Calculated properties

HKMn₂O₉P₂ (#11) by r2SCAN with spin–orbit coupling -> magnetic anisotropy constant 0.20 MJ/m³, magnetic anisotropy energy 0.12 meV per magnetic atom, magnetic anisotropy field 1.0 T, magnetic hardness parameter 0.99, bound on the energy product 52 kJ/m³, spin magnetisation 0.51 T
CaCuCrS3 (P21/m) by r2SCAN with spin–orbit coupling -> magnetic anisotropy constant 0.035 MJ/m³